YCo3B2 (P6/mmm) / PBEsol / cell volume 63.09 Å³ / number of atoms in the cell 6
BeSe2 (Pa-3) / HSE06 / cell volume (Z = 4) 204.7 Å³
Bi2SnSe4 (R-3m) / r²SCAN+rVV10 / cell volume (hexagonal axes) 597.2 Å³ / number of atoms in the cell 21
AuAlTeSe (P4mm) / PBEsol / cell volume 173.4 Å³ / number of formula units Z 2
TiCuGeSi (P4/nmm) / CHGNet 0.3.0 (machine-learned potential) / cell volume 116.0 Å³ / number of formula units Z 2
Na2LiScCl6 (R3) / r2SCAN / cell volume (hexagonal axes, 30 atoms) 690.6 Å³ / volume per atom 23.02 Å³
SnGe4Se4Te (R3m) / HSE06 / cell volume (hexagonal axes) 751.3 Å³ / number of formula units Z 3
Au4P2S6 (P-1) / PBE / cell volume (Z = 1) 342.5 Å³
K2TiO3 (Cmcm) / r²SCAN+rVV10 / cell volume (24 atoms) 373.7 Å³
La4Se2I3 (P-3m1) / r²SCAN+rVV10 / cell volume 303.0 Å³ / number of formula units Z 1
C28H14Cl2N4 (P-1) / PET-MAD-S 1.6+D3(BJ) (machine-learned potential) (remark: doubtful: it relaxed to a cell whose proportions differ from the given one's by over 8%) / cell volume (Z = 1) 532.7 Å³
Li2O2 (P-62m) / r2SCAN / cell volume (12 atoms) 96.36 Å³ / volume per atom 8.030 Å³
BaPd2Ge2 (I4/mmm) / r2SCAN / cell volume 222.8 Å³ / number of atoms in the cell 10 / volume per atom 22.28 Å³
Hf2SnC MAX phase (P63/mmc) / PET-OMat-S (machine-learned potential) / cell volume (Z = 2) 140.2 Å³
ordered Hg0.5Zn0.5Se0.5Te0.5 (P3m1) / r2SCAN / cell volume (8 atoms) 232.3 Å³ / volume per atom 29.04 Å³
TaVO5 (I4mm) / PET-MAD-S 1.6 (machine-learned potential) / cell volume 236.7 Å³ / number of formula units Z 2
ordered Zr0.25Hf0.75O2 (Pmm2) / MACE-MPA-0 (machine-learned potential) / cell volume 256.2 Å³ / number of atoms in the cell 12 / volume per atom 21.35 Å³
Mg2HfSnO6 (P4/mmm) / MACE-MPA-0 (machine-learned potential) / cell volume (Z = 1) 131.9 Å³
In3Au5S4 (C2/m) / MACE-MPA-0 (machine-learned potential) (remark: doubtful: it relaxed to a cell whose proportions differ from the given one's by over 8%) / cell volume (24 atoms) 658.0 Å³
Al8P7Sb (R3m) / PBE / cell volume (hexagonal axes, 48 atoms) 1050 Å³
YGaN2 (P3m1) / PET-OMAD-S (machine-learned potential) / cell volume (4 atoms) 58.53 Å³
PtPdCu2 (Fm-3m) / r2SCAN / cell volume 215.0 Å³ / number of atoms in the cell 16
Lu2ZrO4(SeO4) (I-4) / r2SCAN / cell volume 285.4 Å³ / number of formula units Z 2
LaBiO2Se (I4mm) / MACE-MPA-0 (machine-learned potential) / cell volume (10 atoms) 201.2 Å³